| Formula | Space group | Functional | Result |
|---|---|---|---|
| Au2CuSi (gold copper silicide) | Imm2 | r2SCAN | mean interband ε2 from 800 to 2500 nm 38 |
| SrMnF4 (strontium manganese fluoride) | Cmcm | r²SCAN+U shifted to the HSE06 gap | onset of direct absorption at 1 per μm 6.27 eV; calculated onset above band gap 1.77 eV; onset of direct absorption at 10 per μm 7.14 eV; direct absorption at 589 nm 0.00 per μm; efficiency of an ideal solar cell 0.5 μm thick by direct absorption 0.0 % |